Calculations on GaRhY2 (space group Fm-3m, #225) with r2SCAN+rVV10 yield a formation enthalpy of -0.7 eV atom⁻¹.
Calculations on O5Sn3 (space group P2_1/c, #14) with r2SCAN+rVV10 yield a formation enthalpy of -1.8 eV atom⁻¹.
With r²SCAN, we obtain for Cs3H9Ir2 (space group P6_3/mmc, #194) a formation enthalpy of -0.4 eV atom⁻¹.
Calculations on NiRu5 (space group P4/mmm, #123) with r2SCAN-L (remark: doubtful: it includes the strain energy of another functional's geometry) yield a formation enthalpy of 0.1 eV atom⁻¹.
Calculations on Ag14AuZn (space group Amm2, #38) with r²SCAN yield a formation enthalpy of 0.0 eV atom⁻¹.
With r²SCAN, we obtain for HfRh8Sb2 (space group Immm, #71) a formation enthalpy of -0.4 eV atom⁻¹.
Calculations on AsAu2Sn (space group R-3m, #166) with r²SCAN yield a formation enthalpy of 0.0 eV atom⁻¹.
With r²SCAN, we obtain for Na3OPSe3 (space group Cmc2_1, #36) a formation enthalpy of -1.3 eV atom⁻¹.